Within r²SCAN+rVV10 with HSE06 band edges, a Te-on-Cd antisite (Te_Cd) in Cd₄Te₃Se (R3m, no. 160) (site 3a at 0 0 0.74, in the growth that favours it most) is found to have a defect formation enthalpy with the Fermi energy at midgap of 1.54 eV.

tetragonal AgLaOS(001)/tetragonal NaMgAs(001) was studied in r²SCAN+rVV10 with HSE06 band edges, where its band offset VBM(film) − VBM(substrate) equals -0.18 eV and its band offset CBM(film) − CBM(substrate) equals 0.45 eV.

Within r²SCAN, InScGe₂O₇ (C2, no. 5) (on the lattice of YScGe2O7) is found to have a lowest zone-center optical phonon frequency (negative if imaginary) of 84.01 cm⁻¹, an average high-frequency dielectric constant of 3.634 and a direction-averaged n(0) of 1.906.

BiTiSbO₆ (P312, no. 149) (at 300 K) was studied in r²SCAN, where its constant-volume volumetric heat capacity ρc_v equals 2.43 MJ/(m³ K) and its third-order force as a percentage of the second-order force for classical thermal displacements equals 14.

Within r²SCAN, K₂OsO₂(OH)₄ (I4/mmm, no. 139) is found to have a m_e* (DOS) of 7.5 m0, a N_c at 300 K of 5.2e+20 per cm³, a ΔE to next CB of 0.00 eV, a valence-band hole effective mass of 3.8 m0, a DOS effective mass m*_DOS (holes) of 9.4 m0 and an effective valence band density of states (300 K) of 7.3e+20 per cm³.

YAgMgTe3 (P21/m) was studied in r²SCAN+rVV10, where its average net Bader charge per Ag atom equals 0.01 e, its average net Bader charge per Y atom equals 1.85 e, its average net Bader charge per Mg atom equals 1.65 e and its average net Bader charge per Te atom equals -1.17 e.

HAsO₃ (P2₁/c, no. 14) was studied in HSE, where its computed minimum direct band gap equals 5.85 eV and its computed E_g^SOC equals 5.76 eV.

Holes in KMnO₄ (Pnma, no. 62) was studied in HSE06 + spin-orbit coupling (remark: The holes are so heavy that they may hop rather than move in bands, which the calculation assumes), where its highest power factor normalised by the relaxation time at 300 K equals 11 ×10¹⁰ W/(m K² s), its highest power factor normalised by the relaxation time at 600 K equals 14 ×10¹⁰ W/(m K² s) and its highest power factor normalised by the relaxation time at 900 K equals 14 ×10¹⁰ W/(m K² s).

Ca₂Rh₃CuAs₄ (P-4m2, no. 115) was studied in r²SCAN, where its plasma energy ħω_p equals 4.30 eV, its r.m.s. Fermi speed equals 4.76 ×10⁵ m/s, its resistivity–mean free path product (ρλ) equals 13.4 ×10⁻¹⁶ Ω m², its smallest principal plasma frequency equals 2.86 eV, its largest intraband plasma frequency equals 4.86 eV and its ρλ along the most favorable axis equals 10.7 ×10⁻¹⁶ Ω m².

Within r²SCAN+rVV10, F-43m AlAs(111)B on R-3m Bi2Se3(0001), fit 2 is found to have a work per unit area to separate the interface into two free surfaces of 0.269 J m⁻², a minimum interfacial distance of 3.61 Å and an interface dipole potential of -0.00221 eV.

Within r²SCAN+rVV10, C₅H₉NO₆S (P-1, no. 2) is found to have a number of 2p electrons per carbon atom in filled states of 2.2, a centre of gravity of the occupied C 2p states with respect to the top of the valence band of -5.84 eV, a number of 1s electrons per hydrogen atom in filled states of 0.5, a centre of gravity of the occupied H 1s states with respect to the top of the valence band of -6.56 eV, a number of 2p electrons per oxygen atom in filled states of 4.7 and a centre of gravity of the occupied O 2p states with respect to the top of the valence band of -3.78 eV.

In the lab, MnS (F-43m) shows an ordered moment of 5 μB (β, for Mn, 4.7 K). Within revPBE, beta-MnS (F-43m, no. 216) is found to have a local spin moment on Mn of 3.95 μB.

Within r²SCAN, EuCuTeO₆ (P-31c, no. 163) is found to have a Eu c-axis RMS displacement at 298 K of 0.066 Å, a root mean square atomic displacement (Eu, ⊥ c, 298 K) of 0.077 Å, a Cu c-axis RMS displacement at 298 K of 0.075 Å, a root mean square atomic displacement (Cu, ⊥ c, 298 K) of 0.061 Å, a Te c-axis RMS displacement at 298 K of 0.066 Å and a root mean square atomic displacement (Te, ⊥ c, 298 K) of 0.057 Å.

Li2CoH2 (I4/mmm) was studied in r²SCAN+rVV10, where its density equals 3.02 g/cm3, its ΔE vs. competing phases equals 206 meV/atom, its cohesive energy equals 2.76 eV atom⁻¹ and its electronic DOS g(E_F) equals 0.09 per eV per atom.

Within r²SCAN+rVV10, SrCoGe (P4/nmm, no. 129) is found to have a B_0 of 29 GPa.

MgCu₂SnSeTe₃ (Cm, no. 8) was studied in GGA-PBEsol, where its V/N equals 27.8 Å³/atom.

MgMnF5 (C2/c) was studied in r²SCAN+U, with HSE06's ε∞, where its highest phonon frequency at Γ with the non-analytical term correction equals 757 cm⁻¹.

Within r²SCAN, YPt2Si2 (P4/nmm) is found to have a C11 of 242 GPa, a C12 of 95.3 GPa, a C13 of 150 GPa, a C33 of 245 GPa, a C44 of 66.9 GPa and a C66 of 9.8 GPa.

Ti on V's site in TlVO(SO4)2 (P212121) (in the growth that favours it most) was studied in r²SCAN with HSE06 band edges (remark: further charges may be stable), where its energy of formation for net charge +1 with the electron chemical potential at the VBM equals 0.14 eV, its energy of formation for net charge 0 with the electron chemical potential at the VBM equals 1.38 eV and its energy of formation for net charge -1 with the electron chemical potential at the VBM equals 2.56 eV.

Within r²SCAN, the (11-23) surface of MgPd6Al8 (R-3) is found to have a surface formation energy of 1.32 J m⁻².

Within r²SCAN, CaIrGeSi2 (I4mm) is found to have a d_NN(Ir–Si) of 2.36 Å, a d_NN(Ir–Ge) of 2.43 Å and a d_NN(Ca–Ge) of 3.11 Å.

Ca3Se2S (P-3m1) (at 600 K) was studied in r²SCAN+rVV10, where its lattice contribution to the thermal conductivity equals 4.5 W/(m K), its κ_L (isotopically pure) equals 4.6 W/(m K), its phonon thermal conductivity κ_ph in grains of size 100 nm equals 3.5 W/(m K), its lattice thermal diffusivity α_L equals 2.7 mm²/s, its constant-volume volumetric heat capacity ρc_v equals 1.65 MJ/(m³ K) and its mode-heat-capacity-weighted average anharmonic linewidth as a percentage of frequency equals 2.0.

Cu2ZrGeO6 (P1) was studied in r²SCAN, where its computed band gap E_g equals 1.50 eV.

monoclinic HfO₂(10-1)/trigonal CaZn₂As₂(10-11) was studied in r²SCAN+rVV10 with HSE06 band edges, where its band offset VBM(film) − VBM(substrate) equals -4.05 eV and its band offset CBM(film) − CBM(substrate) equals 0.405 eV.

Within PET-OMat-S (machine-learned potential), RbScGeBr₃Cl₃ (P1, no. 1) is found to have a formation energy of -1.70 eV atom⁻¹.

Within r²SCAN + spin-orbit coupling, Ag2HgSiTeSe3 (Cm) (remark: The undoped crystal's own electrons and holes change the coefficient by 10 μV/K or more up to 10¹⁹ per cm³ at 600 K and up to 10²⁰ at 900 K, and the second set's often at heavier doping and lower temperature too. Those values, of which some even have their sign reversed, hang on the gap, and on giving electrons and holes the same relaxation time. r2SCAN usually makes a gap too narrow. HSE06 gives these bands a gap of 0.81 eV) is found to have an intrinsic σ/τ at 300 K of 0.0039 ×10¹⁸ per Ω m s, an intrinsic σ/τ at 600 K of 0.23 ×10¹⁸ per Ω m s and an intrinsic σ/τ at 900 K of 1.1 ×10¹⁸ per Ω m s.

Ag₂HgSiS₄ (Pmn2₁, no. 31) was studied in HSE06 + spin-orbit coupling, where its intrinsic σ/τ at 900 K equals 0.00017 ×10¹⁸ per Ω m s.

Cs2CaHgCl6 (Fm-3m) was studied in r²SCAN+rVV10, where its m_e* (DOS) equals 0.47 m0, its N_c at 300 K equals 8.1e+18 per cm³, its ΔE to next CB equals 3.12 eV, its valence-band hole effective mass equals 1.4 m0, its DOS effective mass m*_DOS (holes) equals 9.6 m0 and its effective valence band density of states (300 K) equals 7.4e+20 per cm³.

CsNpSbO₆ (Imma, no. 74) was studied in r²SCAN, where its net magnetization equals 0.00 Bohr magnetons per atom.

Within HSE, RbAgBe2F6 (C2/c) is found to have a computed minimum direct band gap of 5.49 eV and a computed E_g^SOC of 5.20 eV.

The 237Np Mössbauer spectrum of RbTlNpTe₃ (P2₁/m, no. 11) was studied in r²SCAN+rVV10, where its Np IS vs. NpAl₂ equals 14 mm/s.

CaSnO3 (R-3) (+1.5% shear strain between [0001] and [1-100]) was studied in PET-OMat-S (machine-learned potential), where its E_strain equals 0.480 meV/atom and its shearing stress equals 0.749 GPa.